DFT results

[PBE+D3(BJ)] Bi1 Na1 O2 (space group C2/c, No. 15): conventional cell volume (Z = 4) = 242.0 Å³
[r²SCAN+U] O4 V1 Zr1 (space group C2/c, No. 15): conventional cell volume = 250.8 Å³, number of formula units Z = 4
[r²SCAN] Mo1 O6 Si2 (space group C2/c, No. 15): conventional cell volume (Z = 4) = 407.4 Å³, volume per atom = 11.32 Å³
[PBE] Ga3 N1 O3 (space group R-3m, No. 166): conventional cell volume (hexagonal axes) = 448.2 Å³, number of atoms in the cell = 42